[HSE06 + SOC] Bi3Mg2Sb3O14 (space group No. 166), free holes: (S²σ/τ)_max at T = 300 K = 12 ×10¹⁰ W/(m K² s), (S²σ/τ)_max at T = 600 K = 16 ×10¹⁰ W/(m K² s), (S²σ/τ)_max at T = 900 K = 17 ×10¹⁰ W/(m K² s)
[r2SCAN] MgH4C4O6 (space group C2/c): me* (DOS) = 8.0 m_0, Nc at 300 K = 5.7e+20 cm⁻³, energy separation to the next conduction band = 0.06 eV, effective mass of a hole (m*h) = 6.9 m_0, valence band DOS mass = 11 m_0, valence band effective density of states Nv at 300 K = 8.6e+20 cm⁻³
[r2SCAN] Sc4Ag3Ga (space group P4/mmm): Ga 4p orbital occupancy per atom = 2.6, centre of gravity of the occupied Ga 4p states with respect to the Fermi energy = -2.45 eV
[r2SCAN] HfZr2Ni4Bi2Sb2 (space group No. 121): VB1–VB2 splitting = 0.00 eV